DFT results

| crystal | space group | method | result |
|---|---|---|---|
| CaPtAl2 | R3m | r²SCAN | unit cell volume (hexagonal axes) 257.3 Å³; number of atoms in the cell 12 |
| La12In20O47Se | P1 | HSE06 | unit cell volume (80 atoms) 1207 Å³ |